According to r2SCAN, rhombohedral CsBi(SO₄)₂ (R3̄) has a volume of the conventional unit cell (hexagonal axes, 36 atoms) of 610.2 Å³.
According to PBEsol, Sr3Zr2Se7 (I4/mmm) has a volume of the conventional unit cell of 678.3 Å³ and a number of atoms in the cell of 24.
According to r²SCAN+rVV10, Sr24AgSi7O8 (Pm) has a volume of the conventional unit cell of 1020 Å³ and a number of atoms in the cell of 40.
At the r2SCAN level, VRuAg2 (P4/nmm) shows a volume of the conventional unit cell of 123.6 Å³, a number of atoms in the cell of 8 and a volume per atom of 15.45 Å³.
At the r²SCAN+rVV10 level, triclinic C₁₆H₂₈CoN₁₀O₁₀ (P1̄) shows a volume of the conventional unit cell of 572.6 Å³, a number of formula units Z of 1 and a volume per atom of 8.810 Å³.
According to MACE-MPA-0 (machine-learned potential), triclinic RbTlSiSe₃ (P1) has a volume of the conventional unit cell (12 atoms) of 410.8 Å³.
According to HSE06+D3, stannite CuZn2InS4 (I-42m) has a volume of the conventional unit cell (16 atoms) of 318.9 Å³ and a volume per atom of 19.93 Å³.
According to PBEsol, Mn3Fe5Co (Imm2) has a volume of the conventional unit cell (18 atoms) of 193.4 Å³.
At the r2SCAN level, orthorhombic MoRhGeAs (Pmn2₁) shows a volume of the conventional unit cell (8 atoms) of 129.0 Å³ and a volume per atom of 16.12 Å³.
According to mBEEF, orthorhombic TiNb₂MoN₄ (Pmm2) has a volume of the conventional unit cell (8 atoms) of 80.40 Å³.
According to rVV10, orthorhombic C₂N₂S₂Se (Pnma) has a volume of the conventional unit cell (Z = 4) of 536.0 Å³.
According to PBE, hexagonal LaNi₂ (P6/mmm) has a volume of the conventional unit cell of 58.29 Å³, a number of formula units Z of 1 and a volume per atom of 19.43 Å³.